{"formula": "ZrTi2Pt3Si3", "sg": "P3m1", "xc": "r²SCAN", "unit-cell volume (Z = 1) [Å³]": 158.1}
{"formula": "Hf₂O₈SiZr", "sg": "#35", "xc": "GGA-PBEsol", "unit-cell volume (Z = 2) [Å³]": 269.7}
{"formula": "C₂Hf₂NZr", "sg": "#156", "xc": "MACE-MPA-0 (machine-learned potential)", "unit-cell volume (Z = 1) [Å³]": 74.40}
{"formula": "Cu₃Hf", "sg": "#221", "xc": "rSCAN", "unit-cell volume (Z = 1) [Å³]": 57.59}
{"formula": "Hf3TiP4", "sg": "P-3m1", "xc": "PET-OMAD-S (machine-learned potential)", "unit-cell volume [Å³]": 270.7, "number of atoms in the cell": 16}
{"formula": "O₆SnV₂", "sg": "#12", "xc": "r²SCAN+U", "unit-cell volume [Å³]": 188.6, "number of atoms in the cell": 18}
{"formula": "Al₂As₄BGa", "sg": "#160", "xc": "r²SCAN", "unit-cell volume (hexagonal axes, 24 atoms) [Å³]": 494.6, "volume per atom [Å³]": 20.61}
{"formula": "Ca3MgZn2N2As2", "sg": "Pm", "xc": "r²SCAN", "unit-cell volume [Å³]": 185.3, "number of formula units Z": 1}
{"formula": "Ag₂Au₃CaMg", "sg": "#5", "xc": "HSE06", "unit-cell volume (Z = 2) [Å³]": 278.1}
{"formula": "In2Al2PBi3", "sg": "P3m1", "xc": "BLYP", "unit-cell volume (Z = 1) [Å³]": 285.4, "volume per atom [Å³]": 35.68}
{"formula": "RuCoNiAl3", "sg": "P4mm", "xc": "rMS-RPBEl", "unit-cell volume (6 atoms) [Å³]": 73.91}
{"formula": "IrLaScSr₂", "sg": "#123", "xc": "PET-MAD-S 1.6 (machine-learned potential)", "unit-cell volume [Å³]": 188.0, "number of formula units Z": 1}
{"formula": "β-RuTa", "xc": "LDA", "unit-cell volume [Å³]": 30.31, "number of formula units Z": 1, "volume per atom [Å³]": 15.16}
{"formula": "GaSc₆Zn₂", "sg": "#71", "xc": "r²SCAN", "unit-cell volume (36 atoms) [Å³]": 759.2}
{"formula": "Al₂Pt₅Si", "sg": "#55", "xc": "r²SCAN", "unit-cell volume (Z = 2) [Å³]": 232.2}
{"formula": "CdMgSe₄Zn₂", "sg": "#121", "xc": "r²SCAN", "unit-cell volume [Å³]": 400.6, "number of formula units Z": 2}
{"formula": "NSn₂Zn", "sg": "#194", "xc": "HSE06", "unit-cell volume (8 atoms) [Å³]": 144.5, "volume per atom [Å³]": 18.06}
{"formula": "Ta2Fe3AlSb", "sg": "R3m", "xc": "r²SCAN", "unit-cell volume (hexagonal axes, Z = 3) [Å³]": 306.8}
{"formula": "CoCsF₆Sc", "sg": "#12", "xc": "r²SCAN+U", "unit-cell volume (36 atoms) [Å³]": 608.0, "volume per atom [Å³]": 16.89}
{"formula": "ClCuSeTe", "sg": "#14", "xc": "r²SCAN+rVV10", "unit-cell volume [Å³]": 399.2, "number of atoms in the cell": 16}
{"formula": "NbSe₈Ta", "sg": "#89", "xc": "r²SCAN", "unit-cell volume [Å³]": 229.1, "number of formula units Z": 1, "volume per atom [Å³]": 22.91}
{"formula": "trigonal tellurium", "sg": "#152", "xc": "PBE+D3", "unit-cell volume (3 atoms) [Å³]": 99.35}
{"formula": "BaNiP₂Rh", "sg": "#119", "xc": "AM05", "unit-cell volume [Å³]": 186.8, "number of formula units Z": 2}
{"formula": "Bi₂S₂Te", "sg": "#160", "xc": "optPBE-vdW", "unit-cell volume (hexagonal axes) [Å³]": 450.8, "number of atoms in the cell": 15, "volume per atom [Å³]": 30.05}
{"formula": "BeO₃Zn₂", "sg": "#44", "xc": "GGA-PBEsol", "unit-cell volume (12 atoms) [Å³]": 118.7}
{"formula": "ScV2B6", "sg": "P6/mmm", "xc": "GGA-PBEsol", "unit-cell volume (9 atoms) [Å³]": 74.34}
{"formula": "As₂In₄PSb", "sg": "#82", "xc": "PET-OMAD-S (machine-learned potential)", "unit-cell volume (16 atoms) [Å³]": 463.4}
{"formula": "AgInMg", "sg": "#107", "xc": "r²SCAN", "unit-cell volume (Z = 2) [Å³]": 121.4}
{"formula": "ScInS2", "sg": "P63/mmc", "xc": "r²SCAN", "unit-cell volume (Z = 2) [Å³]": 180.2}
{"formula": "Al₄C₂SeSn", "sg": "#187", "xc": "GGA-PBEsol", "unit-cell volume [Å³]": 111.8, "number of atoms in the cell": 8, "volume per atom [Å³]": 13.97}
{"formula": "CdZnAsBr", "sg": "R3m", "xc": "PBEsol+D3", "unit-cell volume (hexagonal axes) [Å³]": 311.7, "number of formula units Z": 3}
{"formula": "Bi2Fe4O9", "sg": "Pbam", "xc": "r²SCAN+U", "unit-cell volume [Å³]": 410.4, "number of formula units Z": 2}